DFT results

At the MACE-MPA-0 (machine-learned potential) level, CaLaAuZn (space group F-43m) shows a unit cell volume of 411.4 Å³ and a number of atoms in the cell of 16.
At the PET-OMat-S (machine-learned potential) level, NbN (space group P63mc) shows a unit cell volume (Z = 2) of 53.74 Å³ and a volume per atom of 13.44 Å³.
At the MS0 level, fluorite-type SrCl2 (space group Fm-3m) shows a unit cell volume (Z = 4) of 347.0 Å³.
According to DFT-LDA, MgTiF6 (space group Fm-3m) has a unit cell volume (32 atoms) of 436.9 Å³.
At the r²SCAN+SOC level, LiB (space group P63/mmc) shows a unit cell volume (Z = 2) of 43.12 Å³ and a volume per atom of 10.78 Å³.
According to optB86b-vdW, Hf3NiRh2 (space group P4/mmm) has a unit cell volume of 99.84 Å³ and a number of formula units Z of 1.
According to optB88-vdW, Cd2SnGeP4 (space group I-4) has a unit cell volume (16 atoms) of 401.0 Å³.
At the r²SCAN+rVV10 level, Sc8Te7 (space group I4/mmm) shows a unit cell volume (Z = 2) of 775.2 Å³.
At the r²SCAN+rVV10 level, BiCuIn4Se8 (space group R3m) shows a unit cell volume (hexagonal axes) of 1094 Å³ and a number of formula units Z of 3.
According to r²SCAN+U, ramsdellite TiO2 (space group Pnma) has a unit cell volume (Z = 4) of 137.2 Å³.
At the DFT (r2SCAN) level, PbZnTeO6 (space group P312) shows a unit cell volume of 110.1 Å³ and a number of atoms in the cell of 9.
According to DFT (r2SCAN), InAlBi2 (space group P-4m2) has a unit cell volume (8 atoms) of 282.7 Å³ and a volume per atom of 35.33 Å³.
At the MACE-MPA-0 (machine-learned potential) level, ZnCdHgO3 (space group C2/m) shows a unit cell volume (24 atoms) of 341.6 Å³ and a volume per atom of 14.23 Å³.
At the r²SCAN+rVV10 level, Ba5AuBi2O (space group P4/mmm) shows a unit cell volume of 338.0 Å³ and a number of formula units Z of 1.
At the PET-OMAD-S (machine-learned potential) level, Ti3TaC3 (space group Cmcm) shows a unit cell volume of 319.4 Å³ and a number of atoms in the cell of 28.
According to DFT (r2SCAN), ZrFeIr (space group Imma) has a unit cell volume of 190.6 Å³, a number of formula units Z of 4 and a volume per atom of 15.88 Å³.